Computed values

[rVV10] HfZrSe6 (P-1): unit cell volume = 393.7 Å³, number of formula units Z = 2